Calculated properties

formula  symmetry  case  method  calculated VBM–CBM gap [eV]
Nb3Cr5C4  P4mm  no spin  DFT-r2SCAN  0.00
Ti3Al7  C2/m  -  DFT-PBEsol  0.00